| Crystal | Symmetry | Theory | Remark | Result |
|---|---|---|---|---|
| tetragonal Pd7HfP2 | I4/mmm, no. 139 | r²SCAN | - | volume of the conventional unit cell 309.4 Å³; number of atoms in the cell 20 |
| trigonal Sn4S3Se3Te2 | P3m1, no. 156 | rVV10 | - | volume of the conventional unit cell 323.7 Å³; number of atoms in the cell 12 |
| rhombohedral HfBaCl6 | R-3, no. 148 | r²SCAN+rVV10 | - | volume of the conventional unit cell (hexagonal axes, 24 atoms) 704.2 Å³ |
| anti-ThCr2Si2-type BiLa2O2 | - | r²SCAN+rVV10 | - | volume of the conventional unit cell 233.1 Å³; number of atoms in the cell 10 |
| tetragonal Zn5Cu4Ti | P4/mmm, no. 123 | r²SCAN | - | volume of the conventional unit cell 130.3 Å³; number of atoms in the cell 10 |
| wurtzite CdTe | - | PET-OMat-S (machine-learned potential) | - | volume of the conventional unit cell 145.5 Å³; number of atoms in the cell 4 |
| cubic AlCoTi2 | F-43m, no. 216 | SevenNet-l3i5 (machine-learned potential) | - | volume of the conventional unit cell (Z = 4) 231.7 Å³ |
| hexagonal Fe3TlTe3 | P6_3/m, no. 176 | r²SCAN+rVV10 | - | volume of the conventional unit cell (Z = 2) 315.7 Å³ |
| Hf2Ir | I4/mcm | GGA-PBEsol | - | volume of the conventional unit cell 231.4 Å³; number of formula units Z 4 |
| orthorhombic La2SrO4 | Pnma, no. 62 | r²SCAN | - | volume of the conventional unit cell 466.2 Å³; number of atoms in the cell 28; volume per atom 16.65 Å³ |
| trigonal GaScYN3 | P3m1, no. 156 | TPSS | - | volume of the conventional unit cell (6 atoms) 71.37 Å³ |
| trigonal NaK3O2 | P-3m1, no. 164 | r²SCAN | doubtful: it relaxed to a cell whose proportions differ from the given one's by over 8% | volume of the conventional unit cell 294.0 Å³; number of formula units Z 2 |
| monoclinic WNbTe4 | Cm, no. 8 | BEEF-vdW | - | volume of the conventional unit cell 329.1 Å³; number of atoms in the cell 12; volume per atom 27.43 Å³ |
| Sc2TiP3 | C2/m | r²SCAN | - | volume of the conventional unit cell 420.5 Å³; number of formula units Z 4 |
| Ca4S3O | Pm-3m | GGA-PBE | - | volume of the conventional unit cell (Z = 1) 170.7 Å³ |
| BaYCuSe3 | P21/m | r²SCAN | - | volume of the conventional unit cell (12 atoms) 326.1 Å³; volume per atom 27.17 Å³ |
| Ti3In | Cmcm | r²SCAN | - | volume of the conventional unit cell 287.6 Å³; number of atoms in the cell 16 |
| rhombohedral IrPtTe3 | R-3m, no. 166 | r²SCAN+D4 | - | volume of the conventional unit cell (hexagonal axes) 714.3 Å³; number of atoms in the cell 30 |
| In3AlAs4 | P3m1 | GGA-PBEsol | - | volume of the conventional unit cell 214.1 Å³; number of formula units Z 1 |
| cubic PtRh | Pm-3m, no. 221 | SCAN | - | volume of the conventional unit cell (Z = 1) 28.96 Å³; volume per atom 14.48 Å³ |
| D022 Ni3V | I4/mmm, no. 139 | r²SCAN | - | volume of the conventional unit cell 86.80 Å³; number of formula units Z 2 |
| NpPt2Ge2 | I4/mmm | GGA-PBEsol | not the ground state | volume of the conventional unit cell (10 atoms) 178.0 Å³ |
| SiC | Amm2 | r²SCAN | - | volume of the conventional unit cell 178.1 Å³; number of formula units Z 8 |
| Tl2PbOF2 | P4/nmm | r²SCAN+rVV10 | - | volume of the conventional unit cell 252.0 Å³; number of formula units Z 2; volume per atom 21.00 Å³ |